First-principles data

| Crystal | Symmetry | System | Method | Remark | Result |
|---|---|---|---|---|---|
| Na2MnBr6 | P21/c, #14 | - | r2SCAN+U+rVV10 | - | μ0M 0.15 T |
| FeSnF4 | P-1, #2 | - | r2SCAN+U | - | Pugh's ratio B/G 1.72; longitudinal speed of sound 3.78 km s⁻¹; transverse acoustic velocity 2.16 km s⁻¹; mean sound velocity vm 2.40 km s⁻¹; Debye temp. 297 K; lower limit of lattice thermal conductivity 0.78 W/m-K |
| CsAsSe2 | Pbca | P on Se's site, site 8c at 0.02 0.63 0.72, in the growth that favours it most | r2SCAN+rVV10 with HSE06 band edges | further charges may be stable | E_form (EF at midgap) 1.40 eV |
| Sc3HfGa4 | Pmma, #51 | - | r²SCAN | - | electronic density of states at the Fermi level N(EF) 0.50 per eV per atom |
| Hf2ZrVN4 | Pmmm | - | PBEsol+SOC | - | net magnetization 0.17 μB/atom |
| Mg3ZnSeTe3 | Cm, #8 | - | MACE-MPA-0 (machine-learned potential) | - | bulk modulus 40 GPa |
| HoAgTe2 | P-421m, #113 | - | HISS | - | largest atomic spin magnetic moment 4.003 μ_B |
| AgGa2AsSe2 | I-4m2 | electrons | r2SCAN + spin-orbit coupling | The undoped crystal's own electrons and holes change the coefficient by 10 μV/K or more up to 10¹⁸ per cm³ at 600 K and up to 10¹⁸ at 900 K, and the second set's often at heavier doping and lower temperature too. Those values hang on the gap, and on giving electrons and holes the same relaxation time. r2SCAN usually makes a gap too narrow. HSE06 gives these bands a gap of 0.84 eV | (PF/τ)_max (900 K, abs(S) ≥ 100 μV/K) 5.7 ×10¹⁰ W/(m K² s) |